Within HSE, PbCdSSe (P3m1, #156) is found to have a volume of the conventional unit cell (12 atoms) of 380.0 Å³.
ScBe5 (P6/mmm, #191) was studied in GGA-PBE, where its volume of the conventional unit cell equals 62.39 Å³ and its number of formula units Z equals 1.
Within PET-OMat-S+D3(BJ) (machine-learned potential), Sc2YN3 (C2/m, #12) is found to have a volume of the conventional unit cell (Z = 4) of 294.7 Å³.
Within PBE+D3(BJ), LiC12 (P6/mmm, #191) is found to have a volume of the conventional unit cell (Z = 1) of 111.5 Å³.
Within mBEEF, A15 Ta is found to have a volume of the conventional unit cell of 142.0 Å³ and a number of atoms in the cell of 8.
TaN (I4_1md, #109) was studied in MACE-MPA-0 (machine-learned potential), where its volume of the conventional unit cell (Z = 4) equals 87.03 Å³.
Within RPBE, WTiCO (R3m, #160) is found to have a volume of the conventional unit cell (hexagonal axes) of 132.0 Å³, a number of formula units Z of 3 and a volume per atom of 11.00 Å³.
Within LDA, Au5In (P-62m) is found to have a volume of the conventional unit cell (6 atoms) of 103.0 Å³.
CuRh4Sc3 (R-3m, #166) was studied in GGA-PBEsol, where its volume of the conventional unit cell (hexagonal axes, 24 atoms) equals 362.6 Å³.
Within r²SCAN, CeSr2F8 (I-42m, #121) is found to have a volume of the conventional unit cell of 370.7 Å³ and a number of formula units Z of 2.
Within HSE, SnAu6Sr2 (C2/m, #12) is found to have a volume of the conventional unit cell of 417.6 Å³, a number of atoms in the cell of 18 and a volume per atom of 23.20 Å³.
Zn4CsN2As (P4/mmm, #123) was studied in GGA-PBEsol, where its volume of the conventional unit cell (8 atoms) equals 137.0 Å³ and its volume per atom equals 17.13 Å³.
RuHfPb2O6 (Fm-3m, #225) was studied in MACE-MPA-0 (machine-learned potential), where its volume of the conventional unit cell (40 atoms) equals 542.2 Å³.
PdNb2 (Fmmm, #69) was studied in r2SCAN+rVV10, where its volume of the conventional unit cell (Z = 4) equals 199.8 Å³ and its volume per atom equals 16.65 Å³.
Within r2SCAN+SOC, MgCa2Sr2Ba (I-4m2, #119) is found to have a volume of the conventional unit cell (Z = 4) of 1131 Å³.
CdRbClBr2 (P2_1/m, #11) was studied in GGA-PBEsol, where its volume of the conventional unit cell (Z = 2) equals 315.9 Å³ and its volume per atom equals 31.59 Å³.